First-principles data

Na2CuH3 (space group P-62m); PBE; unit cell volume (6 atoms) 74.16 Å³
NiAl5 (space group C2/m); PET-OMAD-S (machine-learned potential); unit cell volume (Z = 2) 174.3 Å³